Calculated properties

| Crystal | Space group | Case | Method | Remark | Result |
|---|---|---|---|---|---|
| ZnNi5Fe6 | #65 | - | r2SCAN meta-GGA | - | zinc electric field gradient (V_zz) -0.86 ×10²¹ V/m²; asymmetry parameter of the electric field gradient at Zn 0.37; unsigned quadrupole coupling constant (QCC) of Zn 2.53 MHz; highest zero-field quadrupole resonance frequency of the Zn nuclei 0.738 MHz |
| ordered Ge0.25Si0.75 | #115 | hole self-trapping | r2SCAN meta-GGA | no self-trapped carrier was found | self-trapping energy E_ST 0.00 eV |
| AuB4 | #166 | - | r2SCAN meta-GGA | - | DOS within ~0.2 eV of E_F 0.302 states/eV per atom; Drude plasma energy ħω_p averaged over directions 5.327 eV; in-plane Drude plasma frequency 5.435 eV; Drude plasma energy ħω_p along the c axis 5.104 eV; orientation-averaged ρλ product 11.46 10⁻¹⁶ Ω m²; in-plane ρλ product 11.39 10⁻¹⁶ Ω m² |
| MnCrB | #15 | - | r2SCAN meta-GGA | - | atomic volume 9.4 Å3/atom |
| TlCoTc2O8 | C2/m | - | r2SCAN+U | - | computed bandgap 0.00 eV |
| Al4W2Nb5Ti | #107 | - | mTASK | - | DOS within ~0.4 eV of E_F 0.613 states/eV per atom |
| SrPd2Al | P63/mmc | - | r2SCAN meta-GGA | - | Sr 4d partial density of states at the Fermi level per eV per Sr atom 0.38; Pd 4d partial density of states at the Fermi level per eV per Pd atom 0.16; Al 3p partial density of states at the Fermi level per eV per Al atom 0.52 |
| AuSc2Si2 | #127 | - | r2SCAN meta-GGA | - | bulk modulus K 118 GPa |
| Ba3BiN | P63/mmc | - | AMSET without the carriers' screening of phonons (r2SCAN's bands fitted to HSE06's, with spin-orbit coupling) | - | relative contribution of polar optical phonons to hole scattering in the pure crystal at 600 K 99 %; p-type power factor anisotropy at 600 K (AMSET, best-axis peak over worst-axis value at the same doping) 1.8; maximum p-type power factor along the best axis at 600 K from AMSET 5.3 μW/(cm K²); hole conductivity σ_p from AMSET (10¹⁹ holes/cm³, 600 K) 42 S/cm; hole mobility at p = 10¹⁹ cm⁻³ and 600 K (AMSET) 26 cm2/V·s |
| Sc3Sb2 | #166 | - | GGA-PBEsol | without LO-TO splitting | highest optical phonon frequency at Γ 287 cm^-1 |
| Rh2MoO6 | P42/mnm | - | HSE06 + SOC | - | undoped electrical conductivity over relaxation time along the a axis at 600 K 0.024 ×10¹⁸ per Ω m s; undoped electrical conductivity over relaxation time along the a axis at 900 K 0.31 ×10¹⁸ per Ω m s; intrinsic c-axis conductivity normalised by the relaxation time τ at 600 K 0.025 ×10¹⁸ per Ω m s; intrinsic c-axis conductivity normalised by the relaxation time τ at 900 K 0.31 ×10¹⁸ per Ω m s |
| Ga2In4P5As | #156 | - | PET-OMat-S (machine-learned potential) | - | frequency of the lowest Γ-point optical mode (negative values denote imaginary frequencies) 33.75 cm^-1; isotropic average of the lattice thermal conductivity tensor at room temperature 18.41 W/m-K; in-plane (⊥ c) lattice thermal conductivity at room temperature 19.53 W/m-K; c-axis lattice thermal conductivity at room temperature 16.18 W/m-K; directionally averaged lattice thermal conductivity at room temperature without isotope scattering 18.56 W/m-K |
| Cs2AuH5 | I4mm | - | GGA-PBEsol | - | computed bandgap 1.31 eV |
| PbZrS3 | Pnma | holes | HSE06 + SOC | - | maximum PF/τ at room temperature 6.3 ×10¹⁰ W/(m K² s); maximum PF/τ at 600 K 14 ×10¹⁰ W/(m K² s); maximum PF/τ at 900 K 22 ×10¹⁰ W/(m K² s) |
| La5Ir2O12 | C2/m | (001) surface, ending in half a plane of Ir over 2 O, from the bulk band edges | HSE06 hybrid DFT | - | CBM depth below vacuum 5.06 eV |
| Zn4Ti3Ge3O16 | P1 | (101) surface | r2SCAN meta-GGA | - | surface formation energy 1.06 J m⁻² |